{"compound": "WMoSi4", "space_group": "P4/mmm", "method": "r²SCAN", "resistivity times mean free path, ρλ (along c) [10⁻¹⁶ Ω m²]": 48.40}
{"compound": "In3AlSb4", "space_group": "P-43m", "system": "electrons", "method": "HSE06 with spin–orbit coupling", "Seebeck coefficient at 900 K (doping 1e+18 per cm³) [μV/K]": -300, "Seebeck coefficient at 900 K (doping 1e+19 per cm³) [μV/K]": -192, "Seebeck coefficient at 900 K (doping 1e+20 per cm³) [μV/K]": -152}
{"compound": "SrCaZn2F8", "space_group": "I-4, tetragonal", "method": "r²SCAN", "remark": "signs depend on the cell's orientation", "ions' part of the Pockels coefficient (r63) [pm/V]": -0.23, "ions' part of the Pockels coefficient (r41) [pm/V]": 0.20, "ions' part of the Pockels coefficient (r51) [pm/V]": -0.10, "ions' part of the Pockels coefficient (r13) [pm/V]": -0.01}
{"compound": "Ca4Si2O7F2", "space_group": "P21/c", "system": "La on Ca's site, site 4e at 0.03 0.08 0.32, in the growth that favours it most", "method": "r2SCAN with HSE06 band edges", "remark": "further charges may be stable", "formation energy with Fermi level at valence band top (charge +1) [eV]": -4.15, "formation energy with Fermi level at valence band top (charge -1) [eV]": 7.51}
{"compound": "C4H12Cl4FeP", "space_group": "P63mc, hexagonal", "method": "r2SCAN+rVV10", "distance to the next valence band of its spin [eV]": 0.00}
{"compound": "AuGe2", "space_group": "C2/c, monoclinic", "method": "r²SCAN", "energy of formation [eV/atom]": 0.11}
{"compound": "TlCuMnSe2", "space_group": "I-4m2", "system": "neutral Mn-on-Cu antisite, 25-atom cell, from the pure elements", "method": "optB88-vdW", "remark": "not the ground state; doubtful: it includes the strain energy of another functional's geometry", "defect formation energy [eV]": 0.69}
{"compound": "HfZrO4", "space_group": "Pc", "system": "Al on Zr's site next to Y on Hf's site, an ordered alloy", "method": "PBE0", "binding energy (positive if they attract) (Al_Zr(0) + Y_Hf(0) → Al_Zr–Y_Hf(0)) [eV]": 1.34, "binding energy (positive if they attract) (Al_Zr(-1) + Y_Hf(-1) → Al_Zr–Y_Hf(-2)) [eV]": -0.01}
{"compound": "Hf2GeSi2", "space_group": "P4/mbm, tetragonal", "method": "LAK", "remark": "doubtful: it includes the strain energy of another functional's geometry", "energy of formation [eV/atom]": -0.25}
{"compound": "CrTa6C3S6", "space_group": "C2/m, monoclinic", "method": "r²SCAN", "net moment [μB/atom]": 0.00}
{"compound": "Rb5AgSb2", "space_group": "R-3m, rhombohedral", "system": "neutral silver-site vacancy, 32-atom cell, from the pure elements", "method": "SevenNet-0 (machine-learned potential)", "defect formation energy [eV]": 0.81}
{"compound": "Ba2AuP3", "space_group": "P21/c, monoclinic", "method": "r2SCAN+rVV10", "mean Bader charge (Ba) [e]": 1.35, "mean Bader charge (Au) [e]": -0.54, "mean Bader charge (P) [e]": -0.72}
{"compound": "InRhF6", "space_group": "R-3, rhombohedral", "method": "r2SCAN+SOC", "mean electron mass [m_e]": 2.13}
{"compound": "TaCoSi", "space_group": "Cmcm, orthorhombic", "method": "GGA-PBEsol", "phonon-limited resistivity at 300 K [μΩ cm]": 26.0}
{"compound": "Ti6ZnSb", "space_group": "Pm-3", "method": "r²SCAN", "calculated band gap [eV]": 0.00}
{"compound": "ScPdZn", "space_group": "Cmcm, orthorhombic", "method": "r²SCAN", "remark": "metallic, and in good metals electrons carry most of the heat", "electronic thermal conductivity by Wiedemann Franz at 300 K [W/(m K)]": 42, "bulk over shear modulus": 2.47, "longitudinal sound speed [km/s]": 5.00, "transverse sound speed [km/s]": 2.57, "mean sound speed [km/s]": 2.87, "Debye temperature [K]": 332, "minimum lattice thermal conductivity [W/(m K)]": 0.85}